Within r2SCAN, Pd$_2$SrGe$_2$ (space group I4/mmm) is found to have an atomic volume of 20.0 Å³/atom.
Within PBEsol, Be$_2$HgS$_3$ (space group P3m1) is found to have an atomic volume of 17.4 Å³/atom.
Within r2SCAN, NbMgF$_6$ (space group P-1) is found to have an atomic volume of 14.0 Å³/atom.
BAl$_2$P$_2$As (space group I-4m2) was studied in PET-OMAD-S (machine-learned potential), where its atomic volume equals 17.9 Å³/atom.